{"compound": "Cs4Rb2Zn2O5", "space_group": "Cm", "method": "DFT-r2SCAN", "conduction-band density-of-states effective mass [m₀]": 0.42, "N_C (300 K) [cm^-3]": 6.7e+18, "energy separation to the next conduction band [eV]": 1.37, "effective mass of a hole (m*_h) [m₀]": 7.9, "m_dh* [m₀]": 14, "hole effective density of states (Nv) at 300 K [cm^-3]": 1.3e+21}